Task: estimate the r2SCAN+U, of the electrons alone, at long wavelengths result for Na5Cu3Ti4O12 in C2/m.
Answer: birefringence 0.260 and refractive index 2.182

Q: What does r2SCANh, of the electrons alone, at long wavelengths give for RbBa2Ta3O10 in P4/mmm?
A: The birefringence is 0.108 and the refractive index is 1.951.

Q: What does HSE06, of the electrons alone, at long wavelengths give for TeO3 in R-3c?
A: The birefringence is 0.071 and the refractive index is 2.033.

Task: estimate the r2SCAN, of the electrons alone, at long wavelengths result for MoO3 in Pmc21.
Answer: birefringence 0.568 and refractive index 2.298
Experiment gives MoO3 (Pnma) a refractive index of 2.3.